DFT results

Crystal & Space group & Functional & Remark & Result \\
\hline
AgCaSe$_{2}$ & Fd$\bar{3}$m, #227 & DFT-r2SCAN & - & volume of the unit cell 1526 Å³; number of formula units Z 16; volume per atom 23.85 Å³ \\
Cd$_{6}$HgS$_{3}$Se$_{4}$ & R3m, #160 & DFT-PBEsol & - & volume of the unit cell (hexagonal axes) 896.1 Å³; number of atoms in the cell 42 \\
AlGeHPb & P3m1, #156 & DFT-r2SCAN & doubtful: two programs disagree under PBEsol & volume of the unit cell 77.42 Å³; number of atoms in the cell 4; volume per atom 19.36 Å³ \\
CuZnGe & F-43m & SevenNet-l3i5 (machine-learned potential) & - & volume of the unit cell 197.6 Å³; number of atoms in the cell 12; volume per atom 16.47 Å³ \\
MoSb$_{2}$Zr$_{6}$ & P$\bar{6}$2m, #189 & DFT-r2SCAN & - & volume of the unit cell 198.3 Å³; number of atoms in the cell 9 \\
AcBaLiO$_{3}$ & Cmcm, #63 & DFT-r2SCAN & - & volume of the unit cell (24 atoms) 420.0 Å³ \\
CuNaO$_{6}$Ti$_{2}$ & Cmmm, #65 & DFT-r2SCAN & - & volume of the unit cell 214.0 Å³; number of atoms in the cell 20 \\
O$_{6}$SnSrZr$_{2}$ & Amm2, #38 & DFT-PBE & - & volume of the unit cell 296.1 Å³; number of atoms in the cell 20 \\
Br$_{2}$MoO$_{2}$ & Cc, #9 & vdW-DF3-opt2 & - & volume of the unit cell 445.6 Å³; number of atoms in the cell 20 \\
BaCu4VO(PO4)4 & P4212 & r2SCAN+U & - & volume of the unit cell 657.2 Å³; number of atoms in the cell 54 \\
CoCu$_{2}$In$_{2}$PdZr$_{2}$ & P$\bar{4}$m2, #115 & DFT-r2SCAN & - & volume of the unit cell (Z = 1) 132.9 Å³ \\
AsIn$_{4}$PSb$_{2}$ & I$\bar{4}$, #82 & DFT-HSE06 & - & volume of the unit cell 492.7 Å³; number of formula units Z 2 \\
Ti2Nb2W3Si4N13 & P3m1 & DFT-r2SCAN & - & volume of the unit cell (24 atoms) 251.0 Å³ \\
GaNi$_{3}$Ti$_{3}$Zn$_{2}$ & Amm2, #38 & DFT-r2SCAN & - & volume of the unit cell (18 atoms) 242.3 Å³ \\
geikielite (MgO$_{3}$Ti) & R$\bar{3}$, #148 & DFT (LDA) & - & volume of the unit cell (hexagonal axes, Z = 6) 297.2 Å³ \\
HfS$_{4}$Sn & C2/m, #12 & r2SCAN+D3(BJ) & - & volume of the unit cell (12 atoms) 273.7 Å³; volume per atom 22.81 Å³ \\